| Compound | Space group | Case | Theory | r2SCAN+U BTE mode-averaged phonon linewidth normalized by frequency at 300 K with mass substitution on one element [%] | Relative coherence contribution to the lattice thermal conductivity at 300 K (BTE, r2SCAN+U, mass of one element modified) [%] | Four-phonon scattering fraction for heat-carrying phonons at 300 K (BTE, r2SCAN+U, one element's mass changed) [%] | Λ50 at 300 K (phonon BTE, r2SCAN+U, mass of one element changed) [nm] |
|---|---|---|---|---|---|---|---|
| GaCrTeO6 | P42nm | temperature: 300, mass of: Te, mass: 61.0 | Boltzmann equation in r2SCAN+U, with Te's mass set to 61 | 0.75 | 1.35 | 3.2 | 84.9 |